SrPdF₄ [I4/mcm], 600 K / r2SCAN / cubic-to-harmonic force ratio in percent at classical thermal displacements 29 / percentage share of four-phonon interactions in the scattering of heat-conducting phonons 17 / coherence contribution to lattice thermal conductivity in percent 14
Ca₄GeSe₅ [I4], 300 K / r2SCAN+rVV10 / cubic-to-harmonic force ratio in percent at classical thermal displacements 20 / percentage share of four-phonon interactions in the scattering of heat-conducting phonons 21 / coherence contribution to lattice thermal conductivity in percent 15
palladium(II) selenide [P4₂/m], 600 K / r2SCAN / cubic-to-harmonic force ratio in percent at classical thermal displacements 24 / percentage share of four-phonon interactions in the scattering of heat-conducting phonons 20 / coherence contribution to lattice thermal conductivity in percent 6
Ba₂YGaTe₅ [Cmc2₁], 300 K / r2SCAN+rVV10 / cubic-to-harmonic force ratio in percent at classical thermal displacements 22 / percentage share of four-phonon interactions in the scattering of heat-conducting phonons 8 / coherence contribution to lattice thermal conductivity in percent 8
europium thioaluminate [Cccm], 600 K / r2SCAN / cubic-to-harmonic force ratio in percent at classical thermal displacements 23 / percentage share of four-phonon interactions in the scattering of heat-conducting phonons 15 / coherence contribution to lattice thermal conductivity in percent 9
Ca₆Co(CN₂)₂N₃ [P2₁2₁2], 300 K / r2SCAN / cubic-to-harmonic force ratio in percent at classical thermal displacements 18
Ga₂Te₂S [Cc], 600 K / r2SCAN+rVV10 / cubic-to-harmonic force ratio in percent at classical thermal displacements 27 / percentage share of four-phonon interactions in the scattering of heat-conducting phonons 18 / coherence contribution to lattice thermal conductivity in percent 6
NaSrRhH₆ [F4̄3m], 300 K / r2SCAN / cubic-to-harmonic force ratio in percent at classical thermal displacements 19 / percentage share of four-phonon interactions in the scattering of heat-conducting phonons 15 / coherence contribution to lattice thermal conductivity in percent 4